Calculations on Fe2SnGe (space group P-6m2, hexagonal) with GGA-PBEsol (remark: another spin order may be lower) yield a magnetic moment of 2.77 μB per formula unit.
Calculations on Hf2SnN MAX phase (space group P63/mmc, hexagonal) with r²SCAN+rVV10 yield a magnetic moment of 0.00 μB per formula unit.
With r²SCANh, we obtain for Ca3MgS4 (space group P4/mmm, tetragonal) a magnetic moment of 0.00 μB per formula unit.
Calculations on VMo2Si6 (space group Immm, orthorhombic) with OFR2 yield a magnetic moment of 0.00 μB per formula unit.